Computed values

formula; symmetry; functional; conventional cell volume (20 atoms) [Å³]
CaRuO3; Cmcm; SevenNet-0 (machine-learned potential); 230.2